Computed values

Mn2 O6 Ra1 Sr1 in P6₃/mmc; r2SCAN+U; largest on-site spin moment (sphere-integrated): 2.57 μB; ΔE (lowest non-altermagnetic order minus lowest altermagnetic order): -52 meV per magnetic atom